CaRb₂Se₄Th (P2/m) / r2SCAN+rVV10 / absolute value of the nuclear quadrupole coupling constant of thorium 1185 MHz / highest ν_NQR(Th) 315 MHz